{"compound": "WGe2", "space_group": "I4/mmm", "method": "PBEsol", "cell volume [Å³]": 89.46, "number of atoms in the cell": 6}